TiPdNi$_4$ (space group F-43m), +1.2% uniaxial strain parallel to [001]; EAM (force field); strain energy: 0.822 meV per atom; stress along the uniaxial loading direction (positive for tension): 1.720 GPa
wurtzite manganese(II) telluride (space group P6$_3$mc), -1% biaxial strain parallel to (10-10); SevenNet-0 (machine-learned potential) (remark: not the ground state); strain energy: 0.706 meV per atom; mean in-plane stress (negative in compression): -0.360 GPa
HfPtGe (space group Pnma), +1.5% biaxial strain in the (010) plane; r2SCAN+SOC; strain energy: 6.608 meV per atom; mean in-plane stress (negative in compression): 4.097 GPa
Cd5S3Se2 (space group I-4m2), -2% uniaxial strain along [001]; SevenNet-l3i5 (machine-learned potential); strain energy: 0.803 meV per atom; stress along the uniaxial loading direction (positive for tension): -0.448 GPa